{"formula": "Al0.6875In0.3125As/Ga0.1875In0.8125P heterojunction on InP(110)", "xc": "HSE06 with spin–orbit coupling", "electron barrier from the first layer into the second [eV]": -0.430, "hole barrier from the first layer into the second [eV]": 0.107, "theoretical first layer's gap [eV]": 1.633, "theoretical second layer's gap [eV]": 1.310}
{"formula": "SrTiO3/LaIn0.5Al0.5O3 heterojunction on BiGa0.75Sc0.25O3(001)", "xc": "a dielectric-dependent hybrid with spin–orbit coupling", "remark": "this method failed a lab check: barrier for electrons", "electron barrier from the first layer into the second [eV]": 2.612}
{"formula": "AlSb/In0.3125Al0.25Ga0.4375As0.125Sb0.875 heterojunction on AlAs0.125Sb0.875(001)", "xc": "HSE06 with spin–orbit coupling", "electron barrier from the first layer into the second [eV]": -0.408, "hole barrier from the first layer into the second [eV]": -0.343, "theoretical first layer's gap [eV]": 1.445, "theoretical second layer's gap [eV]": 0.694}
{"formula": "Ga0.1875In0.8125P/Cd0.375Zn0.625Se heterojunction on InP(110)", "xc": "HSE06 with spin–orbit coupling", "remark": "this method failed a lab check: barrier for electrons", "electron barrier from the first layer into the second [eV]": 0.002}
{"formula": "Ga0.3125Al0.6875N/AlN heterojunction on AlN(0001)", "xc": "HSE06 with spin–orbit coupling", "electron barrier from the first layer into the second [eV]": 0.560, "theoretical first layer's gap [eV]": 4.80, "theoretical second layer's gap [eV]": 5.64}
{"formula": "K0.5Ag0.5NbO3/LaAl0.75In0.25O3 on K0.5Ag0.5NbO3(001)", "xc": "a dielectric-dependent hybrid with spin–orbit coupling", "remark": "this method failed a lab check: barrier for electrons", "electron barrier from the first layer into the second [eV]": 3.130}
{"formula": "In0.1875Al0.5Ga0.3125N/Ga0.9375Al0.0625N heterojunction on GaN(10−10)", "xc": "HSE06 with spin–orbit coupling", "electron barrier from the first layer into the second [eV]": 0.055, "theoretical first layer's gap [eV]": 3.407, "theoretical second layer's gap [eV]": 3.323}
{"formula": "GaSb/In0.0625Al0.625Ga0.3125Sb heterojunction on GaSb(001)", "xc": "HSE06 with spin–orbit coupling", "electron barrier from the first layer into the second [eV]": 0.438, "hole barrier from the first layer into the second [eV]": 0.248, "theoretical first layer's gap [eV]": 0.589, "theoretical second layer's gap [eV]": 1.276}
{"formula": "β-Al0.25Ga1.75O3/β-Al1.5In0.5O3 on β-Al0.25Ga1.75O3(010)", "xc": "a dielectric-dependent hybrid with spin–orbit coupling", "electron barrier from the first layer into the second [eV]": 0.549, "theoretical first layer's gap [eV]": 5.310, "theoretical second layer's gap [eV]": 6.114}
{"formula": "Zn0.3125Cd0.6875Se/Hg0.25Zn0.25Cd0.4375Mg0.0625S0.6875Se0.3125 on InP(001)", "xc": "HSE06 with spin–orbit coupling", "electron barrier from the first layer into the second [eV]": -0.183, "hole barrier from the first layer into the second [eV]": 0.219, "theoretical first layer's gap [eV]": 1.56, "theoretical second layer's gap [eV]": 1.59}
{"formula": "Si0.90625Sn0.09375/Si0.5Ge0.5 on Si0.5Ge0.5(001)", "xc": "HSE06 with spin–orbit coupling", "electron barrier from the first layer into the second [eV]": 0.250, "hole barrier from the first layer into the second [eV]": -0.121, "theoretical first layer's gap [eV]": 0.839, "theoretical second layer's gap [eV]": 0.968}
{"formula": "InAs/AlSb heterojunction on InAs0.8125Sb0.1875(001)", "xc": "HSE06 with spin–orbit coupling", "electron barrier from the first layer into the second [eV]": 1.471, "hole barrier from the first layer into the second [eV]": -0.104, "theoretical first layer's gap [eV]": 0.169, "theoretical second layer's gap [eV]": 1.536, "measured": "the interface of AlSb with InAs: conduction band offset = 1.35 eV (AlSb's edge is the higher, InAs Gamma minimum to AlSb X minima), valence band offset = 0.18 eV (in size, film, strained InAs grown on AlSb, X-ray photoemission spectroscopy)"}
{"formula": "Mg0.75Hg0.25Se/Cd0.75Hg0.25Se heterojunction on InP(001)", "xc": "HSE06 with spin–orbit coupling", "electron barrier from the first layer into the second [eV]": -0.780, "hole barrier from the first layer into the second [eV]": -0.544, "theoretical first layer's gap [eV]": 2.165, "theoretical second layer's gap [eV]": 0.841}
{"formula": "CdSe/Zn0.4375Cd0.1875Mg0.375S0.1875Se0.5Te0.3125 heterojunction on Zn0.125Cd0.875Se(001)", "xc": "HSE06 with spin–orbit coupling", "electron barrier from the first layer into the second [eV]": 0.751, "hole barrier from the first layer into the second [eV]": -0.193, "theoretical first layer's gap [eV]": 1.37, "theoretical second layer's gap [eV]": 1.93}
{"formula": "β-Al0.5In0.25Ga1.25O3/β-Ga1.5Al0.5O3 heterojunction on β-Al1.5In0.5O3(010)", "xc": "a dielectric-dependent hybrid with spin–orbit coupling", "electron barrier from the first layer into the second [eV]": 0.245, "theoretical first layer's gap [eV]": 5.165, "theoretical second layer's gap [eV]": 5.468}
{"formula": "AlSb0.5As0.5/GaSb0.3125As0.6875 heterojunction on InP(001)", "xc": "HSE06 with spin–orbit coupling", "electron barrier from the first layer into the second [eV]": -0.542, "hole barrier from the first layer into the second [eV]": -0.396, "theoretical first layer's gap [eV]": 1.566, "theoretical second layer's gap [eV]": 0.628}